Q: What does r2SCAN+SOC give for Ag3Cu3Al (R3m)?
A: The D(E) averaged from about 0.4 eV below to about 0.4 eV above E_F is 0.267 states/eV per atom.

Q: What does HSE06 give for TlZnGaO4 (R3m) (remark: or more)?
A: The min[E_CB2(k) − E_CB1(k)] for k near the CBM (HSE06) is 3 eV.

Task: estimate the r2SCAN result for CrRuIr₂ (Pmm2).
Answer: Cr 3d projected DOS at the Fermi level (states/eV per Cr atom) 0.52, Ru 4d projected DOS at the Fermi level (states/eV per Ru atom) 0.58 and Ir 5d projected DOS at the Fermi level (states/eV per Ir atom) 0.44

Q: What does r2SCAN give for TaMn2Pd9 (P4/mmm)?
A: The bulk modulus is 176 GPa.

Task: estimate the r2SCAN result for Sc₂TeS (R3m).
Answer: wavelength of the dip in reflectivity 420 nm and reflectance at the dip minimum 30 %

Task: estimate the PET-OMAD-S (machine-learned potential) result for Zr₃Pt₃Al₂Ga (Amm2).
Answer: volume per atom 17.4 Å³/atom

Task: estimate the r2SCAN result for Sc₃GeSe₂ (Immm).
Answer: density ρ 4.90 g/cm3, energy above the convex hull of competing phases -19 meV per atom, cohesive energy (E_coh) 5.11 eV per atom and N(E_F) 0.31 per eV per atom

Task: estimate the HISS result for K₄Na₂PAs (P6̄m2).
Answer: bulk modulus 18 GPa

Q: What does HSE06 give for Ge₃TeSe₂ (C2/m)?
A: The calculated minimum direct band gap is 0.33 eV.

Q: What does r2SCAN+rVV10 give for TeO₂F₂ (P4/mmm) (remark: elastically unstable)?
A: The density ρ is 3.66 g/cm3.

Experimentally, Ge3N4 (rhombohedral, R-3) has a density of 5.29 g/cm³ (X-ray).
Q: What does r2SCAN give for Ge₃N₄ (Imma)?
A: The density ρ is 6.52 g/cm3, the energy above the convex hull of competing phases is 147 meV per atom and the cohesive energy (E_coh) is 4.42 eV per atom.

Q: What does r2SCAN+rVV10 with HSE06 band edges give for Te vacancy in CsNaTe (P4/nmm) (in the growth that favours it most) (remark: further charges may be stable)?
A: The defect formation energy at the valence band maximum (q = +2) is -2.54 eV, the defect formation energy at the valence band maximum (q = +1) is -1.51 eV and the defect formation energy at the valence band maximum (q = 0) is 0.61 eV.

Q: What does r2SCAN give for PrNi₃In₆ (Pmmn)?
A: The unscreened Drude plasma energy is 3.75 eV, the lowest principal unscreened plasma frequency is 2.70 eV, the energy of the lowest-lying plasmon is 12.47 eV, the total solar absorptance of an opaque surface is 42 %, the visible light transmittance of a 10 nm film is 21 % and the hyperbolic window width is 0.00 eV.

Q: What does r2SCAN give for Ba₂Au₃Al₄Sn (P4̄m2)?
A: The occupation n_5s per Sn atom is 1.4, the centre of gravity of the occupied Sn 5s states with respect to the Fermi energy is -7.65 eV, the occupation n_5p per Sn atom is 3.0 and the centre of gravity of the occupied Sn 5p states with respect to the Fermi energy is -3.29 eV.

Task: estimate the r2SCAN result for Sc₂Pd₉Sb (P4/mmm).
Answer: Sc 3d projected DOS at the Fermi level (states/eV per Sc atom) 0.19, Pd 4d projected DOS at the Fermi level (states/eV per Pd atom) 0.10, Sb 5s projected DOS at the Fermi level (states/eV per Sb atom) 0.013 and Sb 5p projected DOS at the Fermi level (states/eV per Sb atom) 0.21

Q: What does r2SCAN give for PdGaTeO₆ (C2/c)?
A: The average QTAIM charge of Pd is 1.42 e, the average QTAIM charge of Ga is 2.02 e, the average QTAIM charge of Te is 3.40 e and the average QTAIM charge of O is -1.14 e.

Q: What does r2SCAN give for Ba₃AgTe₂O₉ (P3̄m1)?
A: The lightness (L*) is 45, the a* coordinate in CIELAB color space is 4, the CIELAB b* is -5 and the chroma (C*_ab) is 7.

Task: estimate the r2SCAN+rVV10 with HSE06 band edges result for orthorhombic chrome carbide (001) on cubic aluminum phosphide (100) (remark: this method failed a lab check: a barrier's change between two metals on one substrate).
Answer: n-SBH 1.22 eV and p-SBH 1.05 eV

Task: estimate the r2SCAN result for Dy₃Sc₂S₇ (C2/m).
Answer: Dy 5d projected DOS at the Fermi level (states/eV per Dy atom) 0.18, Sc 3d projected DOS at the Fermi level (states/eV per Sc atom) 0.31 and S 3p projected DOS at the Fermi level (states/eV per S atom) 0.019

Task: estimate the r2SCAN+U result for MgMnVF6 (P42nm).
Answer: m_e* 0.56 m_0

Task: estimate the PBEsol result for Ni₂AgS₄ (P2/m) (P = 6 GPa).
Answer: volume per atom 15.4 Å³/atom

Task: estimate the r2SCAN+U result for Ni3Mn2W(PO4)6 (P1).
Answer: occupation n_3p per P atom 1.0, DOS-weighted average of E − E_VBM over occupied P 3p states -5.45 eV, occupation n_2p per O atom 5.0 and DOS-weighted average of E − E_VBM over occupied O 2p states -3.47 eV

Q: What does r2SCAN give for Cr₂ZrO₄ (I4₁/a)?
A: The net magnetic moment μ is 0.00 Bohr magnetons per atom.

Q: What does r2SCAN+rVV10 give for BaAl₂Te₄ (Cccm)?
A: The calculated volume deformation potential of the minimum direct band gap is 0.80 eV and the bulk modulus of elasticity is 25.5 GPa.

Task: estimate the r2SCAN result for MgMnFe₂C (P4/mmm).
Answer: g(E_F) 0.46 per eV per atom

Q: What does r2SCAN with HSE06 band edges give for N on the O site in α-quartz-type AlPO₄ (6c position, (x, y, z) = (0.16, 0.74, 0.78), growth chemical potentials minimizing the defect's E_form)?
A: The formation energy with the Fermi level at midgap is 2.40 eV.

Task: estimate the r2SCAN result for Mo₂Se₃S (P3m1).
Answer: Fröhlich-model mass m* of valence-band holes 0.92 m_0 and Frohlich mass (electron) 1.0 m_0

Q: What does r2SCAN give for a random alloy of Ti₀.₇₅V₀.₂₅Au₄ (I4/m)?
A: The average Ti–Au bond length is 2.87 Å and the average V–Au bond length is 2.88 Å.

Q: What does r2SCAN give for PbPdF₄ (I4/mcm)?
A: The ΔH_f is -2.00 eV per atom.

Task: estimate the r2SCAN+rVV10 result for CsK₂LiBr₄ (Cmcm).
Answer: modulus of the potassium nuclear quadrupole coupling e²Qq/h 0.596 MHz, highest NQR transition frequency for K 0.309 MHz, Li-site V_zz -0.03 ×10²¹ V/m², η_Q(Li) 0.44, modulus of the lithium nuclear quadrupole coupling e²Qq/h 0.029 MHz and highest NQR transition frequency for Li 0.015 MHz

Task: estimate the r2SCAN result for TaW (Cmme).
Answer: Ta-site V_zz 4.82 ×10²¹ V/m², η_Q(Ta) 0.07, modulus of the tantalum nuclear quadrupole coupling e²Qq/h 370 MHz, highest NQR transition frequency for Ta 79.2 MHz, W-site V_zz 2.38 ×10²¹ V/m² and η_Q(W) 0.72

Q: What does r2SCAN+rVV10 give for the (110) surface of Ba₈IrO₂ (C2/m)?
A: The E_vac − E_F is 2.44 eV.